First-principles data

trigonal SrSbAsO6 (space group P312) by DFT (r2SCAN) → energy above hull 17 meV/atom, cohesive energy 4.69 eV/atom, density 5.19 g/cm³, formation energy with spin-orbit coupling -1.985 eV/atom
rhombohedral BaMn(SeO4)2 (space group R-3) by r2SCAN+U (remark: without LO-TO splitting) → top optical phonon 888 cm-1
monoclinic Sr2Ni2Ga3 (space group C2/m) by DFT (r2SCAN) → elastic constant (C44) 58.3 GPa, elastic constant (C55) 30.1 GPa, elastic constant (C66) 24.9 GPa, elastic constant (C15) -12.1 GPa, elastic constant (C25) 2.5 GPa, elastic constant (C35) 21.9 GPa
monoclinic La2PtSn3 (space group Cm) by DFT (r2SCAN) (remark: metallic, and in good metals electrons carry most of the heat) → bulk over shear modulus 2.62, longitudinal sound speed 3.59 km/s, transverse sound speed 1.81 km/s, mean sound speed 2.03 km/s, Debye temperature 202 K, minimum lattice thermal conductivity 0.45 W/(m K)
tetragonal CdZnGe2P4 (space group I-4), nitrogen interstitial (N_{i}) by r2SCAN, against HSE06's band edges → defect's donor level, below the conduction-band bottom 1.15 eV, defect's acceptor level, above the valence-band top 0.98 eV, defect's deepest level, from the nearer band edge 0.86 eV
tetragonal BaRhAuP (space group P4/nmm) by DFT (r2SCAN) → plasma frequency 4.01 eV, rms Fermi velocity 5.36 ×10⁵ m/s, resistivity times mean free path 19.2 ×10⁻¹⁶ Ω m², lowest plasma frequency 1.85 eV, highest plasma frequency 4.73 eV, resistivity times mean free path along best axis 14.6 ×10⁻¹⁶ Ω m²
YGaN2 (space group P-4m2) by DFT-PBEsol → volume 14.4 Å³/atom
Hg2ZnTe3 (space group Cc) by r2SCAN + spin-orbit coupling (remark: The undoped crystal's own electrons and holes change the coefficient by 10 μV/K or more up to 10¹⁹ per cm³ at 300 K, up to 10¹⁹ at 600 K and up to 10²⁰ at 900 K, and the second set's often at heavier doping and lower temperature too. Those values, of which some even have their sign reversed, hang on the gap, and on giving electrons and holes the same relaxation time. r2SCAN usually makes a gap too narrow. HSE06 gives these bands a gap of 0.38 eV) → undoped Seebeck coefficient (300 K) -70 μV/K, undoped Seebeck coefficient (600 K) -67 μV/K, undoped Seebeck coefficient (900 K) -65 μV/K
Fm-3m RbCl(110) on I-42d CuGaS2(110) by r2SCAN+rVV10 with HSE06 band edges → valence offset (film less substrate) -2.82 eV, conduction offset (film less substrate) 1.29 eV
monoclinic La2CdB10O19 (space group C2) by DFT (r2SCAN) → electrons per atom (filled shells, La 5d) 1.1, band centre from the valence band top (filled shells, La 5d) -2.72 eV, electrons per atom (filled shells, La 4f) 0.2, band centre from the valence band top (filled shells, La 4f) -1.75 eV, electrons per atom (filled shells, Cd 4d) 10, band centre from the valence band top (filled shells, Cd 4d) -5.79 eV
α-tin monosulfide, nickel-for-tin substitution (NiSn), 1/16 substitution by DFT (r2SCAN) → lattice constant a 11.34 Å, lattice constant b 3.918 Å, lattice constant c 4.584 Å, mean distance from the doped site to its 3 nearest neighbours 2.218 Å, change in volume per atom -0.747 %
monoclinic AlNbO4(001) covered by fcc Cu(110) by r2SCAN+rVV10 → shortest distance across 2.16 Å, interface dipole 0.913 eV
cubic V2TcRu(2 1 1) surface (space group Fm-3m) by DFT (r2SCAN) → surface energy 3.05 J/m2
orthorhombic Rb5OIBr2 (space group Immm) by r2SCAN+rVV10 shifted to the HSE06 gap → computed onset above band gap 0.82 eV, onset of direct absorption at 10 per μm 5.57 eV, direct absorption at 589 nm 0.093 per μm, efficiency of an ideal solar cell 0.5 μm thick by direct absorption 6.1 %
tetragonal LaNiRhB2C (space group I-4m2) by DFT (r2SCAN) → states at the Fermi level per eV per atom of its element (La 5d) 0.25, states at the Fermi level per eV per atom of its element (La 4f) 0.037, states at the Fermi level per eV per atom of its element (Ni 3d) 0.19, states at the Fermi level per eV per atom of its element (Rh 4d) 0.20, states at the Fermi level per eV per atom of its element (B 2p) 0.083, states at the Fermi level per eV per atom of its element (C 2p) 0.086
monoclinic Ti4Nb2Zn3C3 (space group C2/c) by DFT (r2SCAN) → electrons per atom (filled shells, Ti 3d) 2.9, band centre from the Fermi level (filled shells, Ti 3d) -2.27 eV, electrons per atom (filled shells, Nb 4d) 4.2, band centre from the Fermi level (filled shells, Nb 4d) -2.70 eV, electrons per atom (filled shells, Zn 3d) 9.9, band centre from the Fermi level (filled shells, Zn 3d) -6.97 eV
Bi3InTe6 (space group R3m), electrons by HSE06 + spin-orbit coupling → Seebeck coefficient at 900 K (doping 1e+19 per cm³) -82 μV/K, Seebeck coefficient at 900 K (doping 1e+20 per cm³) -129 μV/K
tetragonal RhSb2O6 (space group P42/mnm) by DFT (r2SCAN) → field gradient Vzz (Rh) -10.3 ×10²¹ V/m², field gradient's asymmetry (Rh) 0.74, field gradient Vzz (Sb) -6.75 ×10²¹ V/m², field gradient's asymmetry (Sb) 0.38, quadrupole coupling size (Sb) 88.7 MHz, highest NQR line (Sb) 25.9 MHz
rhombohedral Sc2Pd3In2 (space group R-3m) by MACE-MPA-0 (machine-learned potential) → bulk modulus 86 GPa
orthorhombic Ca3ScNSb2 (space group Immm), +1% uniaxial deformation along [010] by DFT-PBEsol → volume 23.8 Å³/atom
monoclinic C2H6Cd (space group P21/c) by r2SCAN+rVV10 → energy above hull 193 meV/atom, cohesive energy 3.44 eV/atom, density 2.65 g/cm³
monoclinic ordered PbS0.2Te0.8 (space group C2/m) by r2SCAN+rVV10 → computed smallest direct gap 0.897 eV
monoclinic Zr20Ge13 (space group P2/m) by DFT (r2SCAN) → states at the Fermi level per eV per atom of its element (Zr 4d) 0.66, states at the Fermi level per eV per atom of its element (Ge 4s) 0.005, states at the Fermi level per eV per atom of its element (Ge 4p) 0.086
orthorhombic AgAu6Al2 (space group Amm2) by DFT (r2SCAN) → electrons per atom (filled shells, Ag 4d) 9.9, band centre from the Fermi level (filled shells, Ag 4d) -4.37 eV, electrons per atom (filled shells, Au 5d) 9.7, band centre from the Fermi level (filled shells, Au 5d) -4.86 eV, electrons per atom (filled shells, Al 3p) 2.4, band centre from the Fermi level (filled shells, Al 3p) -4.45 eV
orthorhombic RhAuGa4 (space group Imma) by DFT (r2SCAN) → computed band gap with spin-orbit coupling 0.00 eV
triclinic TlSr2OsO6 (space group P1) by DFT (r2SCAN) → mean electron mass 4.30 m_e
orthorhombic Na3BeAlSi2O8 (space group P21212) by DFT (r2SCAN) → field gradient Vzz (Be) 0.046 ×10²¹ V/m², field gradient's asymmetry (Be) 0.40, quadrupole coupling size (Be) 0.059 MHz, highest NQR line (Be) 0.030 MHz, field gradient Vzz (Al) 0.33 ×10²¹ V/m², field gradient's asymmetry (Al) 0.07
La5Te4I (space group R-3m) by r2SCAN+rVV10 → net moment 0.00 μB/atom
tetragonal LiMnSb (space group P4/nmm) by DFT (r2SCAN) → shear modulus 25.2 GPa, Young's modulus 61.8 GPa, Poisson ratio 0.23, density 4.51 g/cm³, hydrostatic bulk modulus 37.8 GPa, universal anisotropy index 0.21
LaSn2Te4 (space group Cmcm) by r2SCAN+rVV10 → interband ε2 (3 eV) 21, interband ε2 (5 eV) 5.8
Mn0.75Ta0.25CoGe (space group Pnma), random alloy by DFT (r2SCAN) → mixing energy 23.3 meV/atom, interaction parameter 0.374 eV per shared site, net spin moment 1.17 μB/atom, density 8.98 g/cm³, volume above Vegard's law 1.9 %
rhombohedral FeSbO2 (space group R-3m) by r2SCAN+U → net moment 0.00 μB/atom